Calculated properties

cubic perovskite cesium calcium chloride by r2SCAN+rVV10 -> ⟨q_Bader⟩(Cs) 0.88 e, ⟨q_Bader⟩(Ca) 1.59 e, ⟨q_Bader⟩(Cl) -0.82 e
VMn2Si [Fm-3m], at 7.5 GPa by HISS -> lowest optical-branch frequency at the BZ center (negative for an imaginary mode) 282.3 cm⁻¹
tetragonal BaCuAsS4 [I-4] by r2SCAN+rVV10 -> electron DOS effective mass 1.4 mₑ, effective conduction band density of states (300 K) 4.1e+19 cm⁻³, energy difference between the first and second conduction bands 1.14 eV, hole effective mass 1.7 mₑ, hole DOS effective mass 1.5 mₑ, Nv at 300 K 4.5e+19 cm⁻³
tetragonal Na5Tb4Si4O16F [I-4], neutral vacant Na site (VNa), Wyckoff 2a, (x, y, z) = (0, 0, 0), Na-rich chemical potentials by r2SCAN -> E_f 4.8 eV
tetragonal barium manganese arsenide [I4/mmm] by r2SCAN with spin–orbit coupling -> MAE per unit volume 0.44 MJ/m³, magneto-crystalline anisotropy energy E_MCA 0.16 meV per magnetic atom
hexagonal silver titanate [P63cm] by r2SCAN+U -> κph,a (300 K, r2SCAN+U BTE) 1.91 W/(m K), lattice contribution to the thermal conductivity along b at 300 K (Peierls–Boltzmann equation, r2SCAN with a Hubbard U correction) 1.91 W/(m K), c-axis lattice thermal conductivity at 300 K from the Boltzmann transport equation with r2SCAN+U 2.04 W/(m K), r2SCAN+U Boltzmann-transport lattice thermal conductivity κl along the highest-κ direction at 300 K 2.04 W/(m K), r2SCAN+U BTE phonon MFP at 50% thermal conductivity accumulation at 300 K 3.2 nm, average κL at 300 K without isotope scattering (r2SCAN+U, phonon BTE) 1.96 W/(m K)
orthorhombic niobium molybdenum oxide (NbMoO4) [Cmmm] by r2SCAN -> G-modulus 77 GPa, Young's modulus 207 GPa
orthorhombic yttrium selenide (YSe5) [Cmcm], (011) surface by r2SCAN+rVV10 -> E_vac − EF 5.4 eV
monoclinic K2PdH2F8 [P21/c] by r2SCAN -> formation enthalpy -2.1 eV/atom
Y_Ti substitutional defect at the interface between Ti5Si3(10-11) and Si(001), 1.69×10¹⁴/cm² by HSE06 (remark: the contact is strongly strained; an idealized interface; the same calculation in r2SCAN failed its lab check) -> energy of segregation to the interface from within Ti5Si3 -1.40 eV
rock salt samarium monotelluride, explicit 4f valence electrons by HSE06 -> net magnetic moment μ 3.0 μ_B/atom
tetragonal intermetallic CaRh2Ga2 [I4/mmm] by r2SCAN -> EFG Vzz (Ca) -3.16 ×10²¹ V/m², asymmetry parameter of the electric field gradient at Ca 0.00, Ca quadrupolar coupling constant CQ (absolute value) 3.12 MHz, highest zero-field quadrupole resonance frequency of the Ca nuclei 0.668 MHz, EFG Vzz (Rh) 6.79 ×10²¹ V/m², asymmetry parameter of the electric field gradient at Rh 0.00
tetragonal zirconium niobium nitride (ZrNbN) [P4/nmm] by PET-OMat-S (machine-learned potential) -> polycrystalline shear modulus in the Voigt-Reuss-Hill approximation 92.77 GPa, isotropic Young's modulus in the Voigt–Reuss–Hill (VRH) scheme 240.3 GPa, elastic stiffness constant C11 297.7 GPa, elastic stiffness constant C12 130.2 GPa, elastic stiffness constant C13 141.9 GPa, elastic stiffness constant C33 344.0 GPa
tetragonal SrTi2As2O [P4/mmm] by r2SCAN -> maximum sphere-projected spin moment 0.41 μB
orthorhombic lanthanum chromite, temp. 600 K by r2SCAN+U -> median mean free path Λ of thermal energy carriers 22 nm, median vg (heat carriers) 3.3 km s⁻¹, κ-weighted median phonon relaxation time 6.0 ps
triclinic nickel phosphate [P-1] by r2SCAN+U shifted to the HSE06 gap -> threshold energy for direct absorption of 1 per micrometer 4.15 eV, calculated E_onset − Eg 0.07 eV, threshold energy for direct absorption of 10 per micrometer 5.25 eV, direct-transition absorption coefficient α(589 nm) 0.00 per μm, ideal solar cell efficiency η (thickness L = 0.5 μm, direct absorption) 0.0 %